Computed values

crystal & space group & system & method & result \\
\hline
Pr2O2Te & I4/mmm & at 600 K & r²SCAN & median mean free path of heat-carrying phonons 6.1 nm; median group speed of heat-conducting phonon modes 2.3 km/s; median lifetime of the phonons responsible for heat conduction 3.5 ps \\
ScVO2Cl2 & Pmm2 & - & HSE06+D3(BJ) & theoretical bandgap energy 2.49 eV \\